Calculated properties

| Formula | Space group | Method | Result |
|---|---|---|---|
| Cs2 F6 In1 Tl1 | Fm-3m | r²SCAN | unit cell volume 845.6 Å³; number of atoms in the cell 40 |
| Ba1 O3 Sr3 | R3m | MACE-MPA-0+D3(BJ) (machine-learned potential) | volume of the conventional unit cell (hexagonal axes, 21 atoms) 585.3 Å³ |
| O5 Ta2 | Pmmn | r2SCANh | cell volume V 192.1 Å³; number of formula units Z 2 |
| Al1 O4 Ta1 | P-4m2 | GGA-PBE | cell volume (6 atoms) 60.68 Å³ |
| Ba2ZrTiO6 | P4/mmm | SevenNet-0 (machine-learned potential) | volume of the unit cell 143.3 Å³; number of atoms in the cell 10 |
| In1 N2 Zr1 | P4/mmm | GGA-PBE | unit cell volume 51.79 Å³; number of formula units Z 1 |
| TaZn2 | Fd-3m | r²SCAN | cell volume V 348.7 Å³; number of formula units Z 8 |
| Ag1 Pb1 Tm1 | P-62m | r²SCAN | volume of the unit cell (9 atoms) 214.3 Å³; volume per atom 23.81 Å³ |
| GeSi3 | C2/m | MACE-MPA-0 (machine-learned potential) | unit cell volume 337.3 Å³; number of atoms in the cell 16; volume per atom 21.08 Å³ |
| Mg1 Sb2 Sr2 | Cmc2<sub>1</sub> | HSE | unit cell volume 683.9 Å³; number of atoms in the cell 20 |
| C2 Ta1 Zr1 | P4/mmm | GGA-PBE | unit cell volume 48.00 Å³; number of formula units Z 1 |
| Mg1 S3 Sc2 | P-3m1 | r²SCAN | cell volume V (6 atoms) 106.4 Å³ |